DFT results

| formula | symmetry | method | compression modulus [GPa] | expt. |
|---|---|---|---|---|
| rhombohedral Ba6Ca7 | R-3m | DFT-r2SCAN | 13 | - |
| CaLaRh2 | Fm-3m | DFT-HSE06 | 83 | - |
| BaCaLi2Zn2 | P-3m1 | DFT-PBEsol | 21 | - |
| B1 MgS | - | DFT-r2SCAN | 80 | bulk modulus = 78.9 GPa |
| hexagonal BaSr2BPO3 | P6_3mc | MACE-MPA-0 (machine-learned potential) | 51 | - |
| Ta5Mo | P4/mmm | DFT (LDA) | 230 | - |
| Ta2Ti2Cu3 | P3m1 | DFT-PBEsol | 173 | - |
| cubic MgPd2Cu | Fm-3m | DFT (LDA) | 157 | - |
| Lu5Re2C7 | Cmmm | DFT-r2SCAN | 178 | - |
| triclinic C10H18CaO5 | P-1 | r2SCAN+rVV10 | 24 | - |
| tetragonal Ca4YPt5 | P4/mmm | DFT-r2SCAN | 82 | - |
| tetragonal BaPtGeSi2 | I4mm | DFT-r2SCAN | 88 | - |
| rhombohedral Sr3GeN3 | R-3 | DFT-r2SCAN | 70 | - |
| orthorhombic Cr2InB2 | Cmmm | DFT-PBEsol | 197 | - |
| body-centered cubic Li | - | DFT (LDA) | 16 | bulk modulus = 11.6 GPa (bcc, 298 K) |
| orthorhombic TaIr2 | Cmmm | DFT-r2SCAN | 324 | - |
| monoclinic Ba3Ir2Sn4 | C2/m | DFT-r2SCAN | 44 | - |
| antifluorite Na2S | Fm-3m | PBE0 | 30 | bulk modulus = 49.4 GPa (antifluorite, isothermal, literature value used as model input) |
| rhombohedral In2GaAl2Sb5 | R3m | DFT-PBEsol | 48 | - |
| orthorhombic PdPt2Zn8 | Immm | DFT-r2SCAN | 131 | - |
| monoclinic Co3(C2O4)(SeO3)2 | C2/m | r2SCAN+rVV10 | 82 | - |
| monoclinic PdTi2S4 | C2/m | DFT-r2SCAN | 87 | - |
| TaRhPtCu | I-4m2 | DFT-r2SCAN | 256 | - |
| monoclinic Sr9Cu2Zn4O14 | C2/m | DFT-r2SCAN | 93 | - |
| tetragonal MnIr4Ga3 | I4/mmm | DFT-r2SCAN | 241 | - |
| 1T-CoSe2 | - | r2SCAN+rVV10 | 66 | - |
| Hg3ZnSTe3 | R3m | DFT-PBEsol | 45 | - |
| Sc4NiIr2Zn | R-3m | DFT-r2SCAN | 137 | - |
| tetragonal RbPb2Br5 | I4/mcm | r2SCAN+rVV10 | 21 | - |
| orthorhombic Zn2GaTaN4 | Pmn2_1 | DFT-r2SCAN | 172 | - |
| orthorhombic TlCdI3 | Pnma | r2SCAN+rVV10 | 23 | - |
| monoclinic SrAgScTe3 | P2_1/m | r2SCAN+rVV10 | 41 | - |